Calculated properties

Within DFT-HSE06, the random-alloy phase of YV0.75P0.25O4 in I41/amd is found to have an energy of the lowest conduction band near the k-point (0, 0, 0.19) above the valence-band top of 4.72 eV, an energy of the lowest conduction band near the k-point (0.19, 0.19, 0) above the valence-band top of 4.72 eV and an energy of the lowest conduction band near the k-point (0.36, 0.36, 0) above the valence-band top of 5.06 eV.